Simulation summary

Task: estimate the r2SCAN result for orthorhombic Fe₂Pd₈Pt (Immm).
Answer: iron electric field gradient (V_zz) -2.02 ×10²¹ V/m²

Q: What does r2SCAN with HSE06 band edges give for a Ge vacancy defect (Vac_{Ge}) in orthorhombic ZnGeN₂ (Pna2₁) (in equilibrium with the host's decomposition products) (remark: further charges may be stable)?
A: The E_form (E_F at midgap) is 6.94 eV.

Task: estimate the r2SCAN+rVV10 result for RaAuAmSe3 (Cmcm).
Answer: E_f -1.6 eV per atom

Q: What does r2SCAN+rVV10 give for Cs2LaPuSe4 (P2/m)?
A: The spin splitting between the valence band edges is 1.15 eV and the absolute difference between majority- and minority-spin CBM energies is 0.71 eV.

Task: estimate the HSE06 result for the tetragonal ordered ZnSn₀.₅Ge₀.₅N₂ (101) surface (I4̄) (outermost layer half a layer of Zn, subsurface N and Sn, from the bulk band edges).
Answer: E_vac − E_VBM 5.9 eV

Task: estimate the r2SCAN result for hexagonal BaMgAg₃ (P6₃/mmc).
Answer: EFG asymmetry parameter η at the Ag site 0.07

Task: estimate the PBEsol result for MgCdSSe (P3m1) (at 3 GPa).
Answer: lowest Γ-point phonon frequency excluding acoustic modes (imaginary reported as negative) 40.30 cm⁻¹, average lattice thermal conductivity at room temperature 5.808 W/m·K, in-plane (⊥ c) lattice thermal conductivity at room temperature 6.038 W/m·K, c-axis lattice thermal conductivity at room temperature 5.347 W/m·K and isotopically pure lattice thermal conductivity κ_pure at room temperature, averaged over x, y and z 5.931 W/m·K

Q: What does r2SCAN + spin-orbit coupling give for triclinic SrRh₂(P₂O₇)₂ (P1̄)?
A: The Seebeck coefficient α (undoped, direction of maximum σ, T = 900 K) is -999 μV/K, the Seebeck coefficient S of the undoped material at 900 K along the axis of second-highest conductivity is -167 μV/K and the thermopower S at 900 K (undoped, direction of third-highest electrical conductivity) is 560 μV/K.

Q: What does HSE06 give for orthorhombic Ba₂GaSb₂ (Ibam)?
A: The theoretical SOC-corrected band gap is 0.00 eV.

Q: What does PBE0 give for wurtzite-stannite Cu₂CdGeS₄?
A: The E_f is -0.5 eV per atom.

Task: estimate the r2SCAN result for orthorhombic Mg₃PdIn₂ (Cmmm).
Answer: DOS at E_F 0.29 per eV per atom

Task: estimate the r2SCAN result for monoclinic Mg₃Pt₄Si₂ (C2/m).
Answer: ε′(633 nm) -11 and optical dielectric constant (imaginary part, 633 nm) 19

Task: estimate the MACE-MPA-0 (machine-learned potential) result for cubic Sc₄P₃Se (Pm3̄m).
Answer: volume 19 Å³ per atom

Task: estimate the HSE06 result for monoclinic Sr₂MgI₆ (C2/m).
Answer: theoretical bandgap in the monolayer limit 4.70 eV

Q: What does r2SCAN give for monoclinic ZnWO₄ (P2/c)?
A: The α_e is 2.65, the polaron binding energy E_pol (electron) is 184 meV, the polaron mass for electrons is 2.5 m0 and the effective longitudinal optical phonon frequency is 67 meV.

Q: What does Meep, on r2SCAN give for Ca4Nd2Sn2CO (P4/mmm)?
A: The wire-grid polarizer extinction ratio at 365 nm is 31.3 dB and the 365 nm transmittance as a wire-grid polarizer is 65 %.